DFT results

Fr1 Po2 Y1 (#194) by r²SCAN+rVV10 shifted to the HSE06 gap -> calculated absorption onset energy minus bandgap 0.43 eV, photon energy hν at the 10 per micron onset of direct absorption 2.56 eV, direct optical absorption coefficient α at λ = 589 nm 0.45 per μm, ideal PCE at 0.5 μm absorber thickness (direct transitions only) 16.3 %
O4 Pt1 V1 (#109) by r²SCAN shifted to the HSE06 gap -> calculated absorption onset energy minus bandgap 0.39 eV, photon energy hν at the 10 per micron onset of direct absorption 2.77 eV, direct optical absorption coefficient α at λ = 589 nm 0.00 per μm, ideal PCE at 0.5 μm absorber thickness (direct transitions only) 11.1 %
KTl2PaS4 (P2/m) by r²SCAN+rVV10 shifted to the HSE06 gap -> calculated absorption onset energy minus bandgap 0.83 eV, photon energy hν at the 10 per micron onset of direct absorption 3.12 eV, direct optical absorption coefficient α at λ = 589 nm 0.043 per μm, ideal PCE at 0.5 μm absorber thickness (direct transitions only) 9.5 %
LiSr2NH2 (Pnma) by r²SCAN shifted to the HSE06 gap -> calculated absorption onset energy minus bandgap 0.19 eV, photon energy hν at the 10 per micron onset of direct absorption 2.80 eV, direct optical absorption coefficient α at λ = 589 nm 0.00 per μm, ideal PCE at 0.5 μm absorber thickness (direct transitions only) 10.7 %
AsTeCl (P3m1) by r²SCAN+rVV10 shifted to the HSE06 gap -> calculated absorption onset energy minus bandgap 0.22 eV, photon energy hν at the 10 per micron onset of direct absorption 2.21 eV, direct optical absorption coefficient α at λ = 589 nm 3.3 per μm, ideal PCE at 0.5 μm absorber thickness (direct transitions only) 23.4 %
TiOF (titanium(III) oxyfluoride) (#59) by r²SCAN+U+rVV10 shifted to the HSE06 gap -> calculated absorption onset energy minus bandgap 0.82 eV, direct optical absorption coefficient α at λ = 589 nm 0.00 per μm, ideal PCE at 0.5 μm absorber thickness (direct transitions only) 5.4 %
Cd2 Cs2 S3 (#12) by r²SCAN+rVV10 shifted to the HSE06 gap -> calculated absorption onset energy minus bandgap 0.17 eV, photon energy hν at the 10 per micron onset of direct absorption 3.64 eV, direct optical absorption coefficient α at λ = 589 nm 0.00 per μm, ideal PCE at 0.5 μm absorber thickness (direct transitions only) 9.7 %
Cr2 Na2 Se6 Sn1 (#12) by r²SCAN shifted to the HSE06 gap -> calculated absorption onset energy minus bandgap 0.35 eV, photon energy hν at the 10 per micron onset of direct absorption 2.18 eV, direct optical absorption coefficient α at λ = 589 nm 2.1 per μm, ideal PCE at 0.5 μm absorber thickness (direct transitions only) 18.3 %